We ran derived from AMSET without the carriers' screening of phonons (r2SCAN's bands fitted to HSE06's, with spin-orbit coupling), and from the phonons' Boltzmann equation (r2SCAN) on ZnInPS (space group R3m) and found that its dimensionless figure of merit at 600 K, optimized over hole concentration, with the phonon thermal conductivity scaled from 300 K is 0.129.
When stannite Cu₂ZnSiTe₄ (temperature: 300) is calculated with derived from AMSET without the carriers' screening of phonons (r2SCAN's bands fitted to HSE06's, with spin-orbit coupling), and from the phonons' Boltzmann equation (r2SCAN), the dimensionless figure of merit at 600 K, optimized over hole concentration, with the phonon thermal conductivity scaled from 300 K is 0.38.
We ran derived from AMSET without the carriers' screening of phonons (r2SCAN's bands fitted to HSE06's, with spin-orbit coupling), and from the phonons' Boltzmann equation (r2SCAN) on MgCN2 (space group R-3m) and found that its dimensionless figure of merit at 600 K, optimized over hole concentration, with the phonon thermal conductivity scaled from 300 K is 0.0279.